First-principles data

At the PBEsol level, CdSiAs2 in P-4m2 shows a unit-cell volume of 95.62 Å³ and a number of atoms in the cell of 4.
At the r2SCAN level, HfK2Li2S4 in C2/m shows a unit cell volume of 384.1 Å³, a number of formula units Z of 2 and a volume per atom of 21.34 Å³.
At the SCAN level, Na2Rh in Fm-3m shows a cell volume V (Z = 4) of 329.6 Å³ and a volume per atom of 27.46 Å³.
According to Stillinger-Weber (force field), Cd4Hg2S4SeTe in P1 has a volume of the unit cell (Z = 1) of 321.0 Å³ and a volume per atom of 26.75 Å³.
At the PBEsol level, SSeSn2 in R-3m shows a unit cell volume (hexagonal axes) of 299.9 Å³ and a number of formula units Z of 3.
At the SevenNet-0 (machine-learned potential) level, In3Ga2P4As in R3m shows a unit cell volume (hexagonal axes) of 741.8 Å³ and a number of formula units Z of 3.
According to r2SCAN+U, Ba3NiO9RuSb in P-3m1 has a unit cell volume of 417.6 Å³ and a number of atoms in the cell of 30.
According to r2SCAN, hexagonal GaMnPt has a unit-cell volume (6 atoms) of 90.48 Å³.
According to PET-MAD-S 1.6 (machine-learned potential), ordered ZnSe0.5S0.5 in P-4m2 has a conventional cell volume (4 atoms) of 84.54 Å³ and a volume per atom of 21.14 Å³.
At the HSE06+D3 level, digold sulfide in Pn-3m shows a unit cell volume of 143.5 Å³, a number of formula units Z of 2 and a volume per atom of 23.92 Å³.
At the PET-MAD-S 1.6 (machine-learned potential) level, AgHf2LiSc2Se8 in Imm2 shows a volume of the unit cell of 689.5 Å³ and a number of atoms in the cell of 28.
According to r2SCAN+rVV10, potassium acid fluoride in Pa-3 has a unit-cell volume of 243.8 Å³, a number of atoms in the cell of 16 and a volume per atom of 15.24 Å³.
According to r2SCAN+rVV10, (BBrCl2)(BCl3) in Pm has a conventional cell volume of 206.6 Å³ and a number of formula units Z of 1.
At the PET-OMat-S (machine-learned potential) level, Cu2HgSe3SnTe in Cm shows a unit cell volume (16 atoms) of 429.4 Å³ and a volume per atom of 26.84 Å³.
At the r2SCAN level, scandium digermanide in C2/m shows a volume of the conventional unit cell of 242.3 Å³, a number of formula units Z of 4 and a volume per atom of 20.20 Å³.
According to r2SCAN, MnAl2Sn in Cmcm has a conventional cell volume (Z = 4) of 287.2 Å³.
According to PBEsol, PbPt2Sc in Fm-3m has a unit cell volume (Z = 4) of 293.5 Å³.
According to SevenNet-0 (machine-learned potential), Ge2MgO7Ti in C2 has a unit cell volume of 264.4 Å³ and a number of formula units Z of 2.
According to PET-OMat-S (machine-learned potential), CLi2Sr2Te in Pmn21 has a unit-cell volume (Z = 2) of 280.2 Å³ and a volume per atom of 23.35 Å³.
According to r2SCAN+U+rVV10, hexagonal FeInO3 has a cell volume V of 117.3 Å³, a number of formula units Z of 2 and a volume per atom of 11.73 Å³.
At the r2SCAN level, BaNiGe in Pnma shows a unit cell volume of 302.5 Å³, a number of atoms in the cell of 12 and a volume per atom of 25.21 Å³.
According to BEEF-vdW, L12 HfPt3 in Pm-3m has a unit cell volume (Z = 1) of 66.44 Å³.
At the r2SCAN+rVV10 level, C14H11GdN2O11 in P-1 shows a unit cell volume of 751.9 Å³ and a number of atoms in the cell of 78.
According to PBEsol, antifluorite dipotassium monosulfide has a conventional cell volume of 390.8 Å³ and a number of formula units Z of 4.
According to r2SCAN, Cs4IP in C2/m has a cell volume V (12 atoms) of 683.5 Å³.
According to PET-OMat-S (machine-learned potential), GaPt6Sn in P4/mmm has a unit cell volume (Z = 1) of 128.1 Å³ and a volume per atom of 16.01 Å³.
At the HSE06 level, Be2PbSb4Sn in I-4 shows a cell volume of 454.6 Å³ and a number of atoms in the cell of 16.
According to PBE+U, O6SbV2 in P42nm has a conventional cell volume of 199.8 Å³ and a number of atoms in the cell of 18.
At the PBEsol level, Tl4Cr2F2ICl5 in C2/m shows a cell volume V of 696.4 Å³ and a number of formula units Z of 2.
At the PET-OMat-S (machine-learned potential) level, barium selenite in P21/m shows a conventional cell volume of 185.1 Å³ and a number of formula units Z of 2.
At the LDA level, AuCoSn4 in P4/mmm shows a unit cell volume (6 atoms) of 127.9 Å³.
At the r2SCAN level, Ti2SiGe in Pmmm shows a conventional cell volume (4 atoms) of 61.02 Å³.